At the r2SCAN meta-GGA level, Sn2NbHf3 (space group Amm2) shows a unit-cell volume (12 atoms) of 251.6 Å³.

According to DFT (PBEsol), In3Au4Sb (space group Cm) has a unit-cell volume of 337.7 Å³, a number of formula units Z of 2 and a volume per atom of 21.10 Å³.

According to PET-OMAD-S (machine-learned potential), Zr2InS3 (space group P-3m1) has a unit-cell volume of 121.9 Å³ and a number of formula units Z of 1.

According to r2SCAN meta-GGA, TaGa2Ge2 (space group C2) has a unit-cell volume (150 atoms) of 2520 Å³ and a volume per atom of 16.80 Å³.